First-principles data

Task: estimate the Stillinger-Weber (force field) result for Cd4SeTe3 (I-42m).
Answer: unit-cell volume 517.0 Å³ and number of formula units Z 2

Task: estimate the SevenNet-l3i5+D3(BJ) (machine-learned potential) result for BiScO3 (P3m1).
Answer: unit-cell volume 66.61 Å³ and number of atoms in the cell 5